DFT results

Ho5Au2Sb (space group I4/mcm)
functional: r²SCAN
unscreened intraband plasma energy: 2.29 eV
lowest principal unscreened plasma frequency: 2.08 eV
position of the lowest plasmon resonance: 13.68 eV
plasmonic quality factor −ε_1/ε_2 at 633 nm: 0.26
solar absorptance of an opaque sample: 46 %
visible light transmittance of a 10 nm film: 37 %

Ag4Zn (space group C2/m)
functional: r²SCAN
unscreened intraband plasma energy: 8.51 eV
lowest principal unscreened plasma frequency: 8.28 eV
plasmonic quality factor −ε_1/ε_2 at 633 nm: 5.8
solar absorptance of an opaque sample: 11 %
visible light transmittance of a 10 nm film: 50 %
hyperbolic window width: 0.00 eV

LuPd2Si2 (space group I4/mmm)
functional: r²SCAN
unscreened intraband plasma energy: 5.62 eV
lowest principal unscreened plasma frequency: 4.78 eV
position of the lowest plasmon resonance: 16.61 eV
plasmonic quality factor −ε_1/ε_2 at 633 nm: 0.45
solar absorptance of an opaque sample: 39 %
visible light transmittance of a 10 nm film: 40 %

Sr2Pd3CuGe4 (space group P-4m2)
functional: r²SCAN
unscreened intraband plasma energy: 4.97 eV
lowest principal unscreened plasma frequency: 3.32 eV
position of the lowest plasmon resonance: 12.92 eV
plasmonic quality factor −ε_1/ε_2 at 633 nm: 1.1
solar absorptance of an opaque sample: 32 %
visible light transmittance of a 10 nm film: 44 %